Calculated properties

r2SCAN meta-GGA predicts that Tb$_5$O$_4$(SeO$_3$)$_2$Cl$_3$ in C2/m has an energy separation ΔE to the next valence band of 0.00 eV.
r2SCAN meta-GGA gives strontium zinc oxysulfide in Cmc2$_1$ an energy separation ΔE to the next valence band of 0.00 eV.
r2SCAN meta-GGA predicts that Rb$_3$Ca$_2$HgF$_9$ in P$\bar{3}$m1 has an energy separation ΔE to the next valence band of 0.00 eV.
r2SCAN meta-GGA gives LaMg$_3$As$_3$ in Pnma an energy separation ΔE to the next valence band of 0.09 eV.
r2SCAN meta-GGA gives SnIrSe in P2$_1$/c an energy separation ΔE to the next valence band of 0.41 eV.
r2SCAN meta-GGA predicts that Ca2GeO4 in Fddd has an energy separation ΔE to the next valence band of 0.12 eV.
r2SCAN meta-GGA gives barium pentafluoroaluminate in C2/c an energy separation ΔE to the next valence band of 0.00 eV.
r2SCAN meta-GGA gives In$_5$S$_5$Cl in P2$_1$/m an energy separation ΔE to the next valence band of 0.23 eV.
r2SCAN meta-GGA gives Na4P2S6 in C2/m an energy separation ΔE to the next valence band of 0.19 eV.
r2SCAN meta-GGA predicts that praseodymium gallate in Pnma has an energy separation ΔE to the next valence band of 0.00 eV.
r²SCAN+rVV10 gives Cs2NbSeBr5 in I4mm an energy separation ΔE to the next valence band of 0.00 eV.
r²SCAN+rVV10 predicts that K$_2$Y$_2$SnS$_6$ in C2/m has an energy separation ΔE to the next valence band of 0.01 eV.
r²SCAN+rVV10 predicts that SrSb2S4 in Cc has an energy separation ΔE to the next valence band of 0.09 eV.
r²SCAN+rVV10 predicts that C$_6$H$_{12}$ClNO$_2$ in P2$_1$ has an energy separation ΔE to the next valence band of 0.00 eV.
r2SCAN meta-GGA predicts that SrGe$_7$N$_{10}$ in Pc has an energy separation ΔE to the next valence band of 0.00 eV.
r2SCAN meta-GGA gives Y$_2$Cu$_2$O$_2$SeS in P4mm an energy separation ΔE to the next valence band of 0.00 eV.
r²SCAN+rVV10 gives C$_6$H$_9$KO$_8$ in P2$_1$ an energy separation ΔE to the next valence band of 0.00 eV.
r²SCAN+rVV10 gives Rb$_2$AsCl$_5$ in I4mm an energy separation ΔE to the next valence band of 0.82 eV.
r2SCAN meta-GGA predicts that Ba$_5$V$_3$O$_{12}$F apatite has an energy separation ΔE to the next valence band of 0.00 eV.
r2SCAN meta-GGA predicts that NaV(NH$_3$)O$_3$ in P6$_3$ has an energy separation ΔE to the next valence band of 0.00 eV.
r²SCAN+rVV10 gives Ba3P4 in Fdd2 an energy separation ΔE to the next valence band of 0.21 eV.
r2SCAN meta-GGA predicts that AlVO4-type aluminium phosphate has an energy separation ΔE to the next valence band of 0.00 eV.
r2SCAN meta-GGA predicts that Li$_4$RhNbO$_6$ in C2 has an energy separation ΔE to the next valence band of 0.12 eV.
r2SCAN meta-GGA gives CsPaUO$_6$ in Imma an energy separation ΔE to the next valence band of 0.00 eV.
r2SCAN meta-GGA gives Rb$_3$TiF$_7$ in P4/mbm an energy separation ΔE to the next valence band of 0.00 eV.
r2SCAN meta-GGA predicts that chervetite (lead pyrovanadate) has an energy separation ΔE to the next valence band of 0.00 eV.
r2SCAN meta-GGA gives LiZn$_4$P$_3$ in R$\bar{3}$m an energy separation ΔE to the next valence band of 0.00 eV.
r²SCAN+rVV10 predicts that C$_{10}$H$_{18}$N$_8$S$_2$ in C2/c has an energy separation ΔE to the next valence band of 0.00 eV.
r2SCAN meta-GGA gives LiYPdGe in F$\bar{4}$3m an energy separation ΔE to the next valence band of 0.28 eV.
r2SCAN meta-GGA predicts that BaV$_2$O$_4$(SeO$_3$)$_2$·H$_2$O in P2$_1$/c has an energy separation ΔE to the next valence band of 0.00 eV.
r²SCAN+rVV10 predicts that C$_{20}$H$_{26}$Cl$_4$F$_2$N$_8$P$_4$ in P$\bar{1}$ has an energy separation ΔE to the next valence band of 0.00 eV.
r2SCAN meta-GGA gives K$_2$PmYO$_4$ in P2/m an energy separation ΔE to the next valence band of 0.00 eV.